| formula | symmetry | case | functional | remark | result |
|---|---|---|---|---|---|
| Li3Cr2UTe6 | C2/m, no. 12 | - | r²SCAN+rVV10 | - | atomic volume 25.2 Å3/atom |
| SrSbSe2F | P4/nmm | holes | HSE06 + SOC | - | absolute Seebeck coefficient S(T = 900 K) at doping level N = 1e+18 cm⁻³ -13 μV K⁻¹; absolute Seebeck coefficient S(T = 900 K) at doping level N = 1e+20 cm⁻³ 82 μV K⁻¹ |
| La2Pd6GaSi | Pmmn | - | DFT (r2SCAN) | - | electric field gradient (EFG) Vzz at lanthanum nuclei 2.85 ×10²¹ V/m²; (Vxx − Vyy)/Vzz at the La site 0.24; La NQCC (absolute value) 14.2 MHz; highest pure quadrupole resonance frequency of lanthanum 3.03 MHz; electric field gradient (EFG) Vzz at gallium nuclei -8.17 ×10²¹ V/m²; (Vxx − Vyy)/Vzz at the Ga site 0.21 |
| SrCu3Al5 | Cmcm, no. 63 | - | DFT (r2SCAN) | - | optical dielectric constant (real part, 633 nm) -1.1; ε″(633 nm) 23 |
| Gd6OsO12 | R-3, no. 148 | - | DFT (r2SCAN) | - | modulus of the Gd atomic spin moment with SO coupling 6.80 μ_B; modulus of the Os atomic spin moment with SO coupling 0.86 μ_B; total spin moment M_spin with spin–orbit coupling (SOC) 15.85 μB per formula unit |
| Sr2ScSb2 | Ibam, no. 72 | - | hybrid DFT (HSE06) | - | largest absolute integrated magnetization in any Sc atomic sphere 0.54 μ_B |
| MnFe2Co4Pt2 | P3m1, no. 156 | - | hybrid DFT (HSE06) | - | net magnetization 2.05 Bohr magnetons per atom |
| MgSnSe2 | R-3m, no. 166 | - | DFT (r2SCAN) | - | computed smallest direct gap 0.828 eV |
| yttrium molybdate | Pba2, no. 32 | cerium replacing yttrium, 4c site (0.01, 0.19, 0), most favorable growth conditions for this defect | r²SCAN with HSE06 band edges | - | energy of defect formation with the Fermi level at the gap centre -0.02 eV |
| Tb2MgSe4 | Fd-3m, no. 227 | - | DFT (r2SCAN) | - | mass per unit volume 5.52 g cm⁻³; energy relative to the most stable decomposition products 6 meV per atom |
| Im-3m W(110) on Pnma Ni2Ge(100), fit 3 | - | - | r²SCAN+rVV10 | - | work per unit area to separate the interface into two free surfaces 4.21 J m⁻²; closest atomic contact across the interface 2.35 Å; contact potential difference (CPD) 0.0349 eV |
| β-NaFeO2-type magnesium silicon nitride | - | interstitial hydrogen atom | hybrid DFT (HSE06) | - | E(+/−) - E_VBM 3.36 eV; E_CBM - E(+/−) 2.17 eV |
| Li2CuVO4 | Pmn21, no. 31 | - | the study of doping limits (r²SCAN, against HSE06's band edges) | - | p-type dopability limit above the valence band edge -0.47 eV; n-type doping limit below the conduction band minimum 1.46 eV |
| ordered Mg0.25Hg0.75Se | P-43m, no. 215 | vacant selenium site | r²SCAN+rVV10 with HSE06 band edges | further charges may be stable | E(2+/0) - E_VBM 0.67 eV; E_CBM - E(2+/0) 0.10 eV |
| Co4Ge | R-3m | - | DFT (r2SCAN) | - | net magnetization 1.30 Bohr magnetons per atom |
| C5H9N3S | P-1, no. 2 | - | r²SCAN+rVV10 | - | first-neighbor distance r(H–N) 1.01 Å; first-neighbor distance r(C–H) 1.09 Å; first-neighbor distance r(C–N) 1.29 Å; first-neighbor distance r(C–S) 1.70 Å |